According to r2SCAN, O8 Te3 Yb1 in P-1 has an electrons per atom (filled shells, Yb 5d) of 0.9, a band centre from the Fermi level (filled shells, Yb 5d) of -5.55 eV, an electrons per atom (filled shells, Yb 4f) of 13.4, a band centre from the Fermi level (filled shells, Yb 4f) of -1.21 eV, an electrons per atom (filled shells, Te 5s) of 1.3 and a band centre from the Fermi level (filled shells, Te 5s) of -10.84 eV.

At the r2SCAN+rVV10 level, C12H14BiBr5N2 in P21 shows an electrons per atom (filled shells, N 2p) of 2.7, a band centre from the valence band top (filled shells, N 2p) of -6.50 eV, an electrons per atom (filled shells, H 1s) of 0.7, a band centre from the valence band top (filled shells, H 1s) of -6.10 eV, an electrons per atom (filled shells, Bi 6s) of 2.0 and a band centre from the valence band top (filled shells, Bi 6s) of -9.46 eV.

At the r2SCAN level, Ir1 Ni1 Ru1 in Ama2 shows an electrons per atom (filled shells, Ni 3d) of 8.8, a band centre from the Fermi level (filled shells, Ni 3d) of -2.14 eV, an electrons per atom (filled shells, Ru 4d) of 7.2, a band centre from the Fermi level (filled shells, Ru 4d) of -3.51 eV, an electrons per atom (filled shells, Ir 5d) of 7.8 and a band centre from the Fermi level (filled shells, Ir 5d) of -4.08 eV.

At the r2SCAN+rVV10 level, C10H8CuN2O6PV in P-1 shows an electrons per atom (filled shells, V 3d) of 3.0, a band centre from the valence band top (filled shells, V 3d) of -3.63 eV, an electrons per atom (filled shells, C 2p) of 2.7, a band centre from the valence band top (filled shells, C 2p) of -5.23 eV, an electrons per atom (filled shells, P 3p) of 1.0 and a band centre from the valence band top (filled shells, P 3p) of -5.97 eV.